First-principles data

HSE06+SOC predicts that hole carriers in beryllium zinc tin arsenide (BeZnSn2As4) (I-4, no. 82) has a thermopower S with 1e+18 carriers/cm³ at 600 K of 530 μV K⁻¹, a thermopower S with 1e+19 carriers/cm³ at 600 K of 337 μV K⁻¹, a thermopower S with 1e+20 carriers/cm³ at 600 K of 169 μV K⁻¹ and a thermopower S with 1e+21 carriers/cm³ at 600 K of 69 μV K⁻¹.
HSE06 predicts that the Be(B) defect in Ba3Al(BO3)3 (R-3, no. 148) (remark: further charges may be stable) has a (-1/+1) charge transition level above the VBM of 1.38 eV and a (-1/+1) charge transition level below the CBM of 4.96 eV.
r2SCAN gives manganese copper germanide (Mn3Cu4Ge2) (P-62m, no. 189) an electronic DOS at the Fermi energy of 0.24 per eV per atom.
r2SCAN predicts that a disordered solid solution of Cu3As0.5Fe0.5S4 (I-42m, no. 121) has an average nearest-neighbor distance d(As–S) of 2.26 Å and an average nearest-neighbor distance d(Fe–S) of 2.24 Å.
r2SCAN+rVV10 gives indium aluminum nitride (In5Al3N8) (Cm, no. 8) a cell volume per atom of 13.4 Å³ per atom.
r2SCAN gives cerium iridium copper silicide (Ce3Ir2Cu2Si4) (Immm, no. 71) a calculated electronic band gap of 0.00 eV.
r2SCAN+U gives francium americium tungsten oxide (FrAmW2O8) (P-1, no. 2) a number of electrons in occupied 6d states per Am atom of 1.1, a barycentre of the filled part of the Am 6d band referenced to the valence band edge Ev of -4.54 eV, a number of electrons in occupied 5f states per Am atom of 6.2, a barycentre of the filled part of the Am 5f band referenced to the valence band edge Ev of -0.57 eV, a number of electrons in occupied 5d states per W atom of 3.0 and a barycentre of the filled part of the W 5d band referenced to the valence band edge Ev of -5.37 eV.
HSE06 predicts that intermetallic AgAlSn (P2_1/m, no. 11) has a calculated electronic band gap of 0.00 eV.